Formula; Symmetry; Theory; Result
La3CuSnS7; P63; the study of doping limits (r²SCAN, against HSE06's band edges); "n-type doping limit below the conduction-band bottom 0.79 eV; p-type doping limit above the valence-band top 0.21 eV; lower doping limit 0.21 eV"
Al₄CO₄ (aluminum tetraoxycarbide); Cmc2₁; the study of doping limits (r²SCAN, against HSE06's band edges); "n-type doping limit below the conduction-band bottom -0.44 eV; p-type doping limit above the valence-band top 1.38 eV"
bixbyite indium sesquioxide; -; the study of doping limits (r²SCAN, against HSE06's band edges); "n-type doping limit below the conduction-band bottom -2.19 eV; p-type doping limit above the valence-band top 0.94 eV"
corundum-type Mg₄Ta₂O₉; -; the study of doping limits (r²SCAN, against HSE06's band edges); "n-type doping limit below the conduction-band bottom 0.47 eV; p-type doping limit above the valence-band top 1.68 eV"